As1 Cu1 Ge1 S1 (space group R3m, #160) / HSE06 hybrid DFT / cell volume V (hexagonal axes) 243.9 Å³ / number of formula units Z 3
mitrofanovite Pt3Te4 (space group R-3m) / PET-OMAD-S (machine-learned potential) / cell volume V (hexagonal axes, Z = 3) 487.0 Å³
Co4 Ti3 Zn1 (space group C2/m, #12) / MACE-MPA-0 (machine-learned potential) / cell volume V 204.1 Å³ / number of formula units Z 2
Mg1 Sc2 Y1 (space group I4/mmm, #139) / r2SCAN meta-GGA / cell volume V (Z = 4) 422.6 Å³ / volume per atom 26.41 Å³
Al1 As1 B2 P2 (space group I-4m2, #119) / PET-OMAD-S+D3(BJ) (machine-learned potential) / cell volume V 175.2 Å³ / number of atoms in the cell 12
Cd1 Ga3 Mg1 O8 Sc1 (space group R3m, #160) / MACE-MPA-0 (machine-learned potential) / cell volume V (hexagonal axes, 42 atoms) 493.5 Å³ / volume per atom 11.75 Å³
C3 Cu1 N4 Ti8 (space group P4<sub>3</sub>32, #212) / r2SCAN meta-GGA / cell volume V 664.3 Å³ / number of atoms in the cell 64 / volume per atom 10.38 Å³
In2BiPO8 (space group Immm) / MACE-MPA-0+D3(BJ) (machine-learned potential) / cell volume V 288.1 Å³ / number of atoms in the cell 24